Simulation summary

r²SCAN+rVV10 run on C7H3AsF8N4S3 [P-1] finished: EFG V_zz (As) = 1.13 ×10²¹ V/m², EFG asymmetry parameter η at the As site = 0.79, magnitude of C_Q(As) = 8.47 MHz, position of the highest-frequency peak in the arsenic NQR spectrum = 4.66 MHz
HSE03 run on Ga2 N1 P1 [Cm, monoclinic] finished: computed VBM–CBM gap = 0.61 eV
r²SCAN run on Al2S3 [R-3c] finished: Al 3p orbital occupancy per atom = 1.7, S 3p orbital occupancy per atom = 4.7, VBM-referenced center of mass of the occupied S 3p partial DOS = -2.60 eV
r²SCAN run on Ag2 F6 Zr1 [C2/c, monoclinic] finished: ⟨V_Bader⟩(Ag) = 18.2 Å3, ⟨V_Bader⟩(Zr) = 9.2 Å3, ⟨V_Bader⟩(F) = 12.1 Å3
r²SCAN run on La1 Pd3 Si1 [Imma, orthorhombic] finished: imaginary part of the dielectric constant due to interband transitions at 3 eV = 11, imaginary part of the dielectric constant due to interband transitions at 5 eV = 5.9
HSE06+SOC run on Sc1 Sr1 Te4 Y1 [P2/m, monoclinic] finished: ratio of electrical conductivity to relaxation time along the highest-conductivity axis at 600 K without doping = 0.0045 ×10¹⁸ per Ω m s, ratio of electrical conductivity to relaxation time along the highest-conductivity axis at 900 K without doping = 0.089 ×10¹⁸ per Ω m s, intrinsic conductivity per relaxation time σ/τ at 600 K along the second most conductive axis = 0.0037 ×10¹⁸ per Ω m s, intrinsic conductivity per relaxation time σ/τ at 900 K along the second most conductive axis = 0.073 ×10¹⁸ per Ω m s, σ_3/τ (undoped, 600 K) = 0.0015 ×10¹⁸ per Ω m s, σ_3/τ (undoped, 900 K) = 0.032 ×10¹⁸ per Ω m s
HSE06+SOC run on Hg3BeTe4 [P-43m], electrons finished: S at carrier concentration 1e+18 cm⁻³ and T = 300 K = -153 μV/K, S at carrier concentration 1e+19 cm⁻³ and T = 300 K = -49 μV/K
r²SCAN run on Ca1 P2 Pt7 Sb2 [I4/mmm, tetragonal] finished: unscreened Drude plasma energy = 4.05 eV, minimum unscreened ħω_p over polarizations = 3.44 eV, lowest bulk plasmon energy = 15.76 eV, −ε′/ε″ (633 nm) = 0.05, α_s (opaque sample) = 38 %, luminous transmittance T_lum for a 10 nm thin film = 17 %
TM run on As4 B1 Ga1 In2 [I-42m, tetragonal] (remark: doubtful: it includes the strain energy of another functional's geometry) finished: ΔE_f = -0.04 eV per atom
PBEsol run on As1 C2 Sb1 Zr4 [P-6m2, hexagonal], Pb-on-As substitution (Pb_As), 1 out of 4 finished: electronic density of states near the Fermi level (within about 0.4 eV) = 0.459 states/eV per atom
r²SCAN+U run on Cu1 O9 P3 [P2_12_12_1, orthorhombic] finished: calculated density = 3.28 g/cm^3, ΔE vs. competing phases = 59 meV/atom
r²SCAN run on C1 Co2 Si1 Zr1 [Cmcm, orthorhombic] finished: maximum spin moment within an atomic sphere = 0.67 Bohr magnetons, total energy of the lowest non-AM ordering minus that of the lowest AM ordering = -41 meV per magnetic atom
r²SCAN+rVV10 run on K4BiPu3Se8 [R-3m] finished: EFG V_zz (Bi) = -8.82 ×10²¹ V/m², EFG asymmetry parameter η at the Bi site = 0.00, magnitude of C_Q(Bi) = 90.0 MHz, position of the highest-frequency peak in the bismuth NQR spectrum = 15.0 MHz
HSE12s run on La1 Ni1 O3 [Imma, orthorhombic], [010]–[001] shear strain: +1.5% (remark: doubtful: the cell may not be fully relaxed) finished: electronic density of states near the Fermi level (within about 0.2 eV) = 0.112 states/eV per atom, energy difference ΔE with respect to the unstrained lattice = 0.793 meV/atom, shearing stress = 1.602 GPa
r²SCAN run on Ca2 Mg1 Rh2 [Immm, orthorhombic] finished: atomic volume = 21.3 Å³ per atom
r²SCAN run on Sr2CuAg3 [Fmmm] finished: ΔE_f = -0.20 eV per atom
r²SCAN+rVV10 run on amorphous 55.6TiO2–11.1Al2O3–33.3TeO2 (mol%) (remark: a learned potential made the glass) finished: electronic dielectric constant = 4.52, static dielectric constant ε_0 = 21.9
PBEsol run on Sr2MnO2F2 [I4/mmm] (remark: not the ground state) finished: atomic volume = 14.2 Å³ per atom
PBEsol run on Co1 Li1 N1 [Pmn2_1, orthorhombic], (010) in-plane biaxial strain of +4.5% finished: electronic density of states near the Fermi level (within about 0.2 eV) = 0.587 states/eV per atom, energy difference ΔE with respect to the unstrained lattice = 21.70 meV/atom, mean in-plane stress σ_∥ (positive = tensile) = 7.682 GPa
r²SCAN run on Au1 Ir1 Nb1 Zn1 [P4mm, tetragonal] finished: imaginary part of the dielectric constant due to interband transitions at 0.5 eV = 40, imaginary part of the dielectric constant due to interband transitions at 0.75 eV = 26, imaginary part of the dielectric constant due to interband transitions at 1 eV = 36, imaginary part of the dielectric constant due to interband transitions at 1.25 eV = 39, imaginary part of the dielectric constant due to interband transitions at 1.5 eV = 24, imaginary part of the dielectric constant due to interband transitions at 2 eV = 24
r²SCAN run on Ag2 Ge1 In1 Sr1 [Imm2, orthorhombic] finished: unscreened Drude plasma energy = 4.56 eV, minimum unscreened ħω_p over polarizations = 3.67 eV, lowest bulk plasmon energy = 11.03 eV, α_s (opaque sample) = 47 %, luminous transmittance T_lum for a 10 nm thin film = 21 %, spectral extent of optical hyperbolicity = 0.11 eV
r²SCAN run on Ge5 La5 Si2 [C2/m, monoclinic] finished: calculated density = 6.15 g/cm^3, ΔE vs. competing phases = 39 meV/atom, E_coh per atom = 4.86 eV per atom, total DOS at the Fermi energy = 0.44 per eV per atom
PBE0 run on sinoite (Si2N2O), oxygen divacancy (Va_O–Va_O) finished: trap level E_t − E_v (0/2+) = 1.68 eV, trap level E_t − E_v (-/0) = 5.62 eV, trap level E_t − E_v (2-/-) = 6.32 eV
B3PW91 run on CsSnF2Br [Cm], neutral Li interstitial, 35-atom cell finished: computed widest DOS gap near the Fermi level E_F = 2.076 eV, computed HOMO-LUMO gap = 1.901 eV, cell spin magnetic moment = 1 Bohr magnetons, highest spin moment of any atom = 0.356 Bohr magnetons